DFT results

r²SCAN run on Ca2Ge3Ir4Nb [P-4m2] finished: wavelength (dip in reflectance) = 500 nm, reflectance (dip in reflectance) = 42 %
r²SCAN run on Co2MoTi3 [P4/mmm] finished: wavelength (dip in reflectance) = 550 nm, reflectance (dip in reflectance) = 54 %
r²SCAN run on IrOSbY [P4/nmm] finished: wavelength (dip in reflectance) = 400 nm, reflectance (dip in reflectance) = 30 %
r²SCAN run on AgBiLaO [P4/nmm] finished: wavelength (dip in reflectance) = 610 nm, reflectance (dip in reflectance) = 20 %
r²SCAN run on ThRuAsN [P4/nmm] finished: wavelength (dip in reflectance) = 480 nm, reflectance (dip in reflectance) = 36 %
r²SCAN run on Al3CaNi [Pnma] finished: wavelength (dip in reflectance) = 530 nm, reflectance (dip in reflectance) = 51 %
r²SCAN run on AuNiSi2Y [I-4m2] finished: wavelength (dip in reflectance) = 510 nm, reflectance (dip in reflectance) = 40 %
r²SCAN run on Ru4ThY3 [R-3m] finished: wavelength (dip in reflectance) = 480 nm, reflectance (dip in reflectance) = 42 %
r²SCAN run on Mo2TiV [P4/mmm] finished: wavelength (dip in reflectance) = 410 nm, reflectance (dip in reflectance) = 55 %
r²SCAN run on RhRuScZr [P4mm] finished: wavelength (dip in reflectance) = 440 nm, reflectance (dip in reflectance) = 41 %
r²SCAN run on Ca3In11 [Immm] finished: wavelength (dip in reflectance) = 740 nm, reflectance (dip in reflectance) = 67 %
r²SCAN run on PdPt3Sc4 [P4/mmm] finished: wavelength (dip in reflectance) = 440 nm, reflectance (dip in reflectance) = 16 %
r2SCAN+rVV10 run on Rb2Tl2Te2Se [C2/m] finished: wavelength (dip in reflectance) = 480 nm, reflectance (dip in reflectance) = 19 %
r²SCAN run on AuCu5Ge2 [I4/mmm] finished: wavelength (dip in reflectance) = 420 nm, reflectance (dip in reflectance) = 45 %
r²SCAN run on InMoSn [Fddd] finished: wavelength (dip in reflectance) = 540 nm, reflectance (dip in reflectance) = 46 %
r²SCAN run on copper thiophosphate (Cu3PS4) [P-43m] finished: wavelength (dip in reflectance) = 680 nm, reflectance (dip in reflectance) = 26 %
r2SCAN+rVV10 run on RbScAu2Sb2 [P-3m1] finished: wavelength (dip in reflectance) = 410 nm, reflectance (dip in reflectance) = 31 %
r2SCAN+rVV10 run on AsAuLa2 [Cmcm] finished: wavelength (dip in reflectance) = 620 nm, reflectance (dip in reflectance) = 30 %
r²SCAN run on MnZr2 [P-3m1] finished: wavelength (dip in reflectance) = 430 nm, reflectance (dip in reflectance) = 52 %
r²SCAN run on AuSb5Ti10 [I422] finished: wavelength (dip in reflectance) = 460 nm, reflectance (dip in reflectance) = 39 %
r²SCAN run on HoCu2In [Fm-3m] finished: wavelength (dip in reflectance) = 440 nm, reflectance (dip in reflectance) = 41 %
r²SCAN run on Sc2Mg [P-3m1] finished: wavelength (dip in reflectance) = 560 nm, reflectance (dip in reflectance) = 53 %
r²SCAN run on AuGaNi [C2/m] finished: wavelength (dip in reflectance) = 440 nm, reflectance (dip in reflectance) = 48 %
r²SCAN run on Ge4Y3Zn4 [Immm] finished: wavelength (dip in reflectance) = 480 nm, reflectance (dip in reflectance) = 47 %